## chalcopyrite MgSnAs2
AMSET without the carriers' screening of phonons (r²SCAN's bands fitted to HSE06's, with spin-orbit coupling) results
POP share of the total hole scattering rate at 600 K (pure crystal): 91 %
AMSET peak σS² along the most favorable axis divided by σS² along the least favorable axis at equal p-type doping and 600 K: 1.0
peak thermoelectric power factor (PF) for holes along the most favorable axis calculated with AMSET at 600 K: 22.9 μW/(cm K²)
hole conductivity σp from AMSET (10¹⁹ holes/cm³, 600 K): 52 S/cm
μh (p = 10¹⁹ cm⁻³, 600 K, AMSET): 32 cm²/Vs

## tetragonal AgZn2GaO4 [I-42m]
AMSET without the carriers' screening of phonons (r²SCAN's bands fitted to HSE06's, with spin-orbit coupling) results
POP share of the total hole scattering rate at 600 K (pure crystal): 85 %
AMSET peak σS² along the most favorable axis divided by σS² along the least favorable axis at equal p-type doping and 600 K: 3.4
peak thermoelectric power factor (PF) for holes along the most favorable axis calculated with AMSET at 600 K: 4.2 μW/(cm K²)
hole conductivity σp from AMSET (10¹⁹ holes/cm³, 600 K): 1 S/cm
μh (p = 10¹⁹ cm⁻³, 600 K, AMSET): 1 cm²/Vs

## Ba2ZnSb2 [Ibam]
AMSET without the carriers' screening of phonons (r²SCAN's bands fitted to HSE06's, with spin-orbit coupling) results
POP share of the total hole scattering rate at 600 K (pure crystal): 98 %
AMSET peak σS² along the most favorable axis divided by σS² along the least favorable axis at equal p-type doping and 600 K: 9.5
peak thermoelectric power factor (PF) for holes along the most favorable axis calculated with AMSET at 600 K: 18.5 μW/(cm K²)
hole conductivity σp from AMSET (10¹⁹ holes/cm³, 600 K): 31 S/cm
μh (p = 10¹⁹ cm⁻³, 600 K, AMSET): 19 cm²/Vs